First-principles data

With MACE-MPA-0 (machine-learned potential), we obtain for HfZrIr<sub>2</sub>Co<sub>2</sub>Cd<sub>2</sub> in P-4m2, no. 115 a lowest zone-center optical phonon frequency (negative if imaginary) of 77.56 cm-1.
With r²SCAN, we obtain for Nb<sub>3</sub>MoO<sub>6</sub> in R3, no. 146 a lowest zone-center optical phonon frequency (negative if imaginary) of -155.4 cm-1.
With PET-OMAD-S (machine-learned potential), we obtain for AgTaCl<sub>6</sub> in R-3, no. 148 (at p = 0.5 GPa) a lowest zone-center optical phonon frequency (negative if imaginary) of 49.47 cm-1.
With PET-OMat-S (machine-learned potential), we obtain for BaSrZnN<sub>2</sub> in I4mm, no. 107 a lowest zone-center optical phonon frequency (negative if imaginary) of 74.50 cm-1.